Calculated properties

[r²SCAN] Rb3LiTi7O16 (P1, no. 1): hole mass (at 5° from [1−10]) = 0.68 m_e, hole mass (at 5° from [110]) = 1.0 m_e
[r²SCAN+U] Ni2MnSbO6 (P1, no. 1): hole mass (at 21° from [1−10]) = 2.2 m_e, hole mass (at 5° from [11−1]) = 4.9 m_e, hole mass (at 22° from c) = 6.4 m_e
[r²SCAN] TmAgS2 (I4_1md, no. 109): hole mass (in the ab plane) = 0.43 m_e, hole mass (along c) = 3.5 m_e
[r²SCAN+rVV10] Cs3In2Cl9 (R-3c): hole mass (in the ab plane) = 3.6 m_e, hole mass (along c) = 3.4 m_e
[r²SCAN+rVV10] KPrSiSe4 (P2_1, no. 4): hole mass (along b) = 0.29 m_e, hole mass (at 5° from the normal to the bc plane) = 6.2 m_e, hole mass (at 5° from c) = 17 m_e
[r²SCAN] Ag7NbS6 (P1, no. 1): hole mass (at 15° from the normal to the bc plane) = 0.37 m_e, hole mass (at 11° from c) = 1.7 m_e, hole mass (at 12° from the normal to the ac plane) = 4.9 m_e
[r²SCAN+rVV10] BiCdO2F (P21/m): hole mass (along b) = 1.1 m_e, hole mass (at 8° from [101]) = 1.9 m_e, hole mass (at 24° from a) = 3.0 m_e
[r²SCAN+U+rVV10] MnAl2Cl8 (C2/c, no. 15): hole mass (at 8° from the normal to the ab plane) = 8.7 m_e, hole mass (along b) = 20 m_e, hole mass (at 8° from a) = 36 m_e
[r²SCAN+U] MgCoO2 (P2_1/m, no. 11): hole mass (along b) = 3.5 m_e, hole mass (at 16° from c) = 13 m_e, hole mass (at 16° from the normal to the bc plane) = 32 m_e
[r²SCAN] cesium gadolinium sulfate (CsGd(SO4)2) (P-3, no. 147): hole mass (in the ab plane) = 10 m_e, hole mass (along c) = 17 m_e
[r²SCAN+U] AgMnVCl6 (P-31c): hole mass (in the ab plane) = 2.1 m_e, hole mass (along c) = 1.0 m_e
[r²SCAN+U+rVV10] KPbTiCl6 (Cc): hole mass (at 2° from a) = 4.5 m_e
[r²SCAN] AcRhF7 (P21): hole mass (at 2° from c) = 5.8 m_e, hole mass (at 2° from the normal to the bc plane) = 33 m_e
[r²SCAN] La4Ti5O2S12 (Amm2, no. 38): hole mass (along a) = 1.6 m_e, hole mass (along b) = 2.5 m_e, hole mass (along c) = 2.7 m_e
[r²SCAN+rVV10] C8H17NO8 (P-1, no. 2): hole mass (along a) = 2.1 m_e, hole mass (at 17° from the normal to the ab plane) = 25 m_e
[r²SCAN+U+rVV10] CdMn3I8 (R-3m, no. 166): hole mass (in the ab plane) = 1.4 m_e